DFT results

compound  symmetry  theory  result
CrPt5As  P4/mmm  DFT-r2SCAN  saturation magnetic polarisation J<sub>s</sub> 0.36 T; spin polarization of the density of states at the Fermi level 78 %
SnMgSc  Pnma, No. 62  DFT-r2SCAN  saturation magnetic polarisation J<sub>s</sub> 0.074 T; spin polarization of the density of states at the Fermi level 12 %
Ru<sub>4</sub>FeV<sub>3</sub>  R-3m, No. 166  DFT-r2SCAN  saturation magnetic polarisation J<sub>s</sub> 0.32 T; spin polarization of the density of states at the Fermi level -86 %
RbCu2NiCl8  P-3  r²SCAN+U+rVV10  saturation magnetic polarisation J<sub>s</sub> 0.043 T; spin polarization of the density of states at the Fermi level -100 %
Fe2Pd8Ag  C2/m  DFT-r2SCAN  saturation magnetic polarisation J<sub>s</sub> 0.65 T; spin polarization of the density of states at the Fermi level -65 %
OsScSrO<sub>6</sub>  P312, No. 149  DFT-r2SCAN  saturation magnetic polarisation J<sub>s</sub> 0.091 T
MoNpCa<sub>2</sub>O<sub>6</sub>  P2<sub>1</sub>/c, No. 14  r²SCAN+U  saturation magnetic polarisation J<sub>s</sub> 0.44 T
MoTaCrO<sub>6</sub>  C2/c, No. 15  r²SCAN+U  saturation magnetic polarisation J<sub>s</sub> 0.59 T
C<sub>14</sub>H<sub>20</sub>CoN<sub>18</sub>S<sub>2</sub>  P-1, No. 2  r²SCAN+rVV10  saturation magnetic polarisation J<sub>s</sub> 0.062 T
AmCe<sub>2</sub>O<sub>6</sub>  P-3m1, No. 164  DFT-r2SCAN  saturation magnetic polarisation J<sub>s</sub> 0.49 T; spin polarization of the density of states at the Fermi level 100 %
MnCuNaSe<sub>3</sub>  P2<sub>1</sub>/m, No. 11  DFT-r2SCAN  saturation magnetic polarisation J<sub>s</sub> 0.30 T; spin polarization of the density of states at the Fermi level 71 %
CsNaPuF6  P-31c  r²SCAN+U  saturation magnetic polarisation J<sub>s</sub> 0.23 T
NpZnKS<sub>3</sub>  Cmcm, No. 63  r²SCAN+rVV10  saturation magnetic polarisation J<sub>s</sub> 0.31 T
AuCoSc<sub>2</sub>  P4/mmm, No. 123  DFT-r2SCAN  saturation magnetic polarisation J<sub>s</sub> 0.19 T; spin polarization of the density of states at the Fermi level 39 %
Cr<sub>3</sub>Rb<sub>2</sub>As<sub>3</sub>  Amm2, No. 38  DFT-r2SCAN  saturation magnetic polarisation J<sub>s</sub> 0.15 T; spin polarization of the density of states at the Fermi level -15 %
NpMnTl<sub>2</sub>Te<sub>4</sub>  P2/m, No. 10  r²SCAN+rVV10  saturation magnetic polarisation J<sub>s</sub> 0.36 T; spin polarization of the density of states at the Fermi level 89 %
GaCr<sub>5</sub>  Cmmm, No. 65  DFT-r2SCAN  saturation magnetic polarisation J<sub>s</sub> 0.43 T; spin polarization of the density of states at the Fermi level -31 %
Ce<sub>2</sub>Na<sub>4</sub>Br<sub>9</sub>  P-3c1, No. 165  r²SCAN+U  saturation magnetic polarisation J<sub>s</sub> 0.071 T
Fe<sub>10</sub>O<sub>9</sub>F<sub>11</sub>  Pm, No. 6  r²SCAN+U  saturation magnetic polarisation J<sub>s</sub> 0.035 T
YbAl<sub>3</sub>B<sub>4</sub>O<sub>12</sub>  R32, No. 155  DFT-r2SCAN  saturation magnetic polarisation J<sub>s</sub> 0.065 T
AuY<sub>4</sub>N<sub>3</sub>  P6<sub>3</sub>/mmc, No. 194  DFT-r2SCAN  saturation magnetic polarisation J<sub>s</sub> 0.098 T; spin polarization of the density of states at the Fermi level 4 %
PaCaLi<sub>2</sub>S<sub>4</sub>  I-4m2, No. 119  DFT-r2SCAN  saturation magnetic polarisation J<sub>s</sub> 0.068 T
CrPtCuO<sub>6</sub>  C2/c, No. 15  r²SCAN+U  saturation magnetic polarisation J<sub>s</sub> 0.13 T; spin polarization of the density of states at the Fermi level -100 %
PuCs<sub>2</sub>F<sub>6</sub>  P-3m1, No. 164  r²SCAN+U  saturation magnetic polarisation J<sub>s</sub> 0.25 T
Cu<sub>6</sub>YO<sub>8</sub>  Fm-3m, No. 225  DFT-r2SCAN  saturation magnetic polarisation J<sub>s</sub> 0.055 T; spin polarization of the density of states at the Fermi level -1 %
Am2O2(SO4)  C2/c  DFT-r2SCAN  saturation magnetic polarisation J<sub>s</sub> 1.21 T; spin polarization of the density of states at the Fermi level 100 %
Al<sub>2</sub>Co  I4/mmm, No. 139  DFT-r2SCAN  saturation magnetic polarisation J<sub>s</sub> 0.30 T; spin polarization of the density of states at the Fermi level 1 %
Pu<sub>3</sub>CuK<sub>2</sub>O<sub>12</sub>  P-1, No. 2  r²SCAN+U  saturation magnetic polarisation J<sub>s</sub> 0.21 T
CuNi<sub>12</sub>Co<sub>3</sub>  P4/mmm, No. 123  DFT-r2SCAN  saturation magnetic polarisation J<sub>s</sub> 0.98 T; spin polarization of the density of states at the Fermi level -68 %
AmCe<sub>4</sub>O<sub>9</sub>  Imm2, No. 44  r²SCAN+U  saturation magnetic polarisation J<sub>s</sub> 0.40 T; spin polarization of the density of states at the Fermi level 100 %
Co<sub>15</sub>Mn<sub>2</sub>La<sub>2</sub>  R-3m, No. 166  DFT-r2SCAN  saturation magnetic polarisation J<sub>s</sub> 1.44 T; spin polarization of the density of states at the Fermi level -44 %
BaMg3Pd  Pm-3m  DFT-r2SCAN  saturation magnetic polarisation J<sub>s</sub> 0.041 T; spin polarization of the density of states at the Fermi level 30 %